Calculated properties

[r2SCAN meta-GGA] alpha-silicon nitride: band gap's slope at 300 K (by vibrations at a fixed lattice) = -0.39 meV/K, band gap's zero point shift (by vibrations at a fixed lattice) = -519 meV, band gap's shift at 300 K (by vibrations at a fixed lattice) = -573 meV